Simulation summary

Cs$_2$HgTe (Fm$\bar{3}$m, cubic) / PET-OMAD-S+D3(BJ) (machine-learned potential) / volume of the unit cell 622.3 Å³ / number of formula units Z 4
K2Cu4O3 (I4/mmm) / r²SCAN+U / volume of the unit cell (72 atoms) 1214 Å³ / volume per atom 16.86 Å³
rock-salt SnSb (Fm-3m) / PET-OMat-S (machine-learned potential) / volume of the unit cell 236.0 Å³ / number of atoms in the cell 8
Ti$_2$Rh$_3$Cu (P$\bar{3}$m1, trigonal) / r²SCAN / volume of the unit cell (Z = 2) 167.0 Å³